* monoclinic Am₃TaO₆ (P2₁/c): r2SCAN shifted to the HSE06 gap computed E_onset − Eg 0.05 eV, direct-transition absorption onset at α = 10 × 10⁴ cm⁻¹ 0.98 eV, α_direct at λ = 589 nm 7.5 per μm, ideal solar cell efficiency for a 0.5 μm thick absorber with direct absorption only 28.7 %